First-principles data

r²SCAN+rVV10 gives rhombohedral NdH2Br [R-3m, rhombohedral] (remark: 4f levels left out) a distance to the convex hull of 0.0 meV atom⁻¹ and a mass density of 5.41 g/cc.

r²SCAN with hybrid band edges predicts that an a-B0.5Be0.5O0.91N0.23/4H-SiC gate stack (remark: a learned potential made the glass) has an E_v(4H-SiC) - E_v(B0.5Be0.5O0.91N0.23) of 2.174 eV.

r²SCAN+rVV10 with HSE06 band edges predicts that a hexagonal Ti(0001)/orthorhombic CsS(011) Schottky contact (remark: this method failed a lab check: a barrier's change between two metals on one substrate) has a Schottky barrier Φ_n of 2.48 eV and a Schottky barrier Φ_p of 0.220 eV.

DFT (PBEsol) predicts that Hf substituting for Cr in rock-salt CrN [Fm-3m] (25% Hf) (remark: not the ground state) has an electronic DOS in a window of about ±0.4 eV centered on the Fermi energy of 0.581 states/eV per atom, a spin polarisation near the Fermi level of 54.39 %, a net spin magnetization integrated over the cell of 8.106 μB and a largest atomic spin magnetic moment of 2.567 μB.